According to r²SCAN+U, CsNiO2 in Cmce has a largest atomic moment of 1.78 μB, a magnetisation of 0.00 T and a lead of parallel spins over the best other order of -139 meV per magnetic atom.
According to DFT (LDA), W in Fd-3m has a density of states within about 0.2 eV of the Fermi level of 1.350 states/eV per atom.
According to r²SCAN+rVV10 and r²SCAN, AgC₁₂N₂H₈Cl in No. 5 (remark: signs depend on the cell's orientation) has a piezoelectric stress coefficient (e34) of 0.09 C/m² and a piezoelectric stress coefficient (e36) of -0.04 C/m².
At the r²SCAN+rVV10 level, C₂₁H₁₅ClO₂S in No. 2 shows a volume of 10.0 Å³/atom.